Computed values

Bi2WO4(TeO3)2 (space group C2/c), W vacancy; r2SCAN+rVV10 with HSE06 band edges; unpaired electrons (charge +3): 1; unpaired electrons (charge +2): 0.00; unpaired electrons (charge +1): 1; unpaired electrons (charge -2): 0.00; unpaired electrons (charge -6): 0.00
Sr2TiO(PO4)2 (space group #9), titanium vacancy; r2SCAN with HSE06 band edges; unpaired electrons (charge -4): 0.00
IrSiS (space group #14), phosphorus on the sulfur site; r2SCAN with HSE06 band edges; unpaired electrons (charge 0): 1; unpaired electrons (charge -1): 0.00
R-niobium(V) oxide, niobium vacancy; r2SCAN with HSE06 band edges; unpaired electrons (charge +1): 0.00; unpaired electrons (charge 0): 1; unpaired electrons (charge -1): 2; unpaired electrons (charge -2): 1; unpaired electrons (charge -3): 0.00; unpaired electrons (charge -5): 0.00
α-calcium pentafluoroaluminate, interstitial calcium; r2SCAN with HSE06 band edges (remark: further charges may be stable); unpaired electrons (charge +2): 0.00; unpaired electrons (charge +1): 1; unpaired electrons (charge 0): 0.00
Ca3ZrSi2O9 (space group #14), phosphorus on the silicon site, site 4e at 0.4 0.14 0.81; r2SCAN with HSE06 band edges (remark: further charges may be stable); unpaired electrons (charge +1): 0.00; unpaired electrons (charge 0): 1; unpaired electrons (charge -1): 0.00
indium gallium zinc oxide (ZnInGaO4) (space group #160), sodium on the indium site; r2SCAN with HSE06 band edges (remark: further charges may be stable); unpaired electrons (charge 0): 0.00; unpaired electrons (charge -1): 1; unpaired electrons (charge -2): 0.00
h-BN (space group P63/mmc), B vacancy; r2SCAN+rVV10 with HSE06 band edges (remark: The perfect crystal gains by a distortion that a defect or a carrier set off in another calculation, so it is probably unstable at 0 K, and these numbers are for the undistorted form); unpaired electrons (charge +2): 1; unpaired electrons (charge +1): 0.00; unpaired electrons (charge 0): 1; unpaired electrons (charge -1): 2; unpaired electrons (charge -2): 1
HfZr3O8 (space group P1), Nb on Zr's site, site 1a at 0.53 1.0 0.5; r2SCAN with HSE06 band edges; unpaired electrons (charge +1): 0.00; unpaired electrons (charge 0): 1; unpaired electrons (charge -1): 2
KNa2P3O9 (space group P-1), interstitial K; r2SCAN with HSE06 band edges; unpaired electrons (charge +1): 0.00; unpaired electrons (charge 0): 1
SrMgSbF (space group #129), antimony-on-fluorine antisite; r2SCAN with HSE06 band edges; unpaired electrons (charge +2): 0.00; unpaired electrons (charge +1): 1; unpaired electrons (charge 0): 0.00; unpaired electrons (charge -1): 1
4H-silicon carbide, sodium on the carbon site, site 2b at 1/3 2/3 0.44; r2SCAN with HSE06 band edges; unpaired electrons (charge +3): 0.00; unpaired electrons (charge +2): 1; unpaired electrons (charge 0): 1; unpaired electrons (charge -1): 0.00
tungsten(VI) oxide (WO3) (space group #57), tungsten vacancy; r2SCAN with HSE06 band edges (remark: The perfect crystal gains by a distortion that a defect or a carrier set off in the larger supercell, so it is probably unstable at 0 K, and these numbers are for the undistorted form); unpaired electrons (charge +1): 1; unpaired electrons (charge 0): 0.00; unpaired electrons (charge -1): 1; unpaired electrons (charge -2): 2; unpaired electrons (charge -6): 0.00
AcBi3S6 (space group #11), europium on the bismuth site, site 2e at 0.81 0.25 0.52; r2SCAN+rVV10 with HSE06 band edges; unpaired electrons (charge 0): 6; unpaired electrons (charge -1): 7
Lu3Ga5O12 (space group Ia-3d), interstitial Ga; r2SCAN with HSE06 band edges; unpaired electrons (charge +3): 0.00; unpaired electrons (charge +2): 1; unpaired electrons (charge +1): 0.00
chalcopyrite ZnGeP2 (space group I-42d), interstitial Ge; r2SCAN with HSE06 band edges; unpaired electrons (charge +2): 0.00; unpaired electrons (charge 0): 0.00; unpaired electrons (charge -1): 1; unpaired electrons (charge -2): 0.00